Calculations on cubic ZrOS with DFT-HSE06 yield a cell volume (Z = 4) of 185.2 Å³. Calculations on FeAg2Cu3Sn6 [P3m1] with PET-OMat-S (machine-learned potential) yield a cell volume V (12 atoms) of 249.2 Å³. Calculations on SrMnGa3 [#221] with PBE0-1/3 yield a unit-cell volume (5 atoms) of 112.4 Å³. With TM, we obtain for PbGeAs2 [#122] (remark: doubtful: it relaxed to a cell whose proportions differ from the given one's by over 8%) a unit cell volume of 398.9 Å³ and a number of formula units Z of 4. Calculations on Cs4ZnAs2 [#166] with MACE-MPA-0+D3(BJ) (machine-learned potential) yield a unit cell volume (hexagonal axes, Z = 3) of 930.9 Å³. With r2SCAN+rVV10, we obtain for rock salt PbTe a volume of the unit cell (Z = 4) of 273.5 Å³. With DFT-r2SCAN, we obtain for Mg3Zn2O5 [#71] a unit-cell volume of 189.2 Å³ and a number of formula units Z of 2. With MACE-MPA-0 (machine-learned potential), we obtain for PtAgCu4 [#6] a cell volume of 81.96 Å³ and a number of atoms in the cell of 6. Calculations on CdCuMnO4 [Cmcm] with PBE+U yield a volume of the unit cell (Z = 4) of 361.2 Å³ and a volume per atom of 12.90 Å³. Calculations on HfSiO4 [#65] with DFT (LDA) yield a volume of the conventional unit cell (12 atoms) of 119.6 Å³. Calculations on Na6Ca3U2O12 [#5] with DFT-r2SCAN yield a unit cell volume of 651.8 Å³ and a number of atoms in the cell of 46. Calculations on low-temperature orthorhombic NaCN [#59] with vdW-DF-cx yield a cell volume (6 atoms) of 96.28 Å³. With r2SCAN+rVV10, we obtain for VAg2As2 [C2/m] a unit-cell volume (Z = 4) of 337.6 Å³ and a volume per atom of 16.88 Å³. With DFT-r2SCAN, we obtain for Sc3S4 [I4/mmm] a unit cell volume (14 atoms) of 275.9 Å³ and a volume per atom of 19.71 Å³. With DFT-PBEsol, we obtain for TaW3N4 [#187] a unit cell volume of 81.58 Å³, a number of formula units Z of 1 and a volume per atom of 10.20 Å³. Calculations on Tl2Te5 [#12] with r2SCAN+rVV10 yield a conventional cell volume of 492.0 Å³ and a number of formula units Z of 2.